Computed values

| Crystal | Symmetry | System | Functional | Result |
|---|---|---|---|---|
| tetragonal ZnCaPF | P4/nmm | - | r2SCAN | 1D u_rms(Ca) at 0 K 0.052 Å; 1D u_rms(Zn) at 0 K 0.047 Å; 1D u_rms(P) at 0 K 0.050 Å; 1D u_rms(F) at 0 K 0.061 Å |
| monoclinic BiScSe₂Cl₂ | Cm | - | LDA | directionally averaged hole effective mass (harmonic mean) 2.685 m_0 |
| tetragonal Ti₄Sr₃BaO₁₂ | P4/mmm | electron carriers | HSE06 + SOC | thermopower at 600 K for a doping level of 1e+18 cm⁻³ -692 μV K⁻¹; thermopower at 600 K for a doping level of 1e+19 cm⁻³ -494 μV K⁻¹; thermopower at 600 K for a doping level of 1e+20 cm⁻³ -300 μV K⁻¹; thermopower at 600 K for a doping level of 1e+21 cm⁻³ -128 μV K⁻¹ |
| LaIrO3 | Pnma | - | r2SCAN | vibrational contribution to the free energy at 50 K 57 meV atom⁻¹; vibrational contribution to the free energy at 100 K 55 meV atom⁻¹; vibrational contribution to the free energy at 200 K 44 meV atom⁻¹; vibrational contribution to the free energy at 298 K 24 meV atom⁻¹; vibrational contribution to the free energy at 600 K -74 meV atom⁻¹; vibrational contribution to the free energy at 1000 K -261 meV atom⁻¹ |